Crystal & Symmetry & Method & Unit-cell volume [Å³] & Number of atoms in the cell & Volume per atom [Å³] \\
\hline
zinc-blende SiGe & F-43m & r2SCAN+rVV10 & 169.3 & 8 & 21.16 \\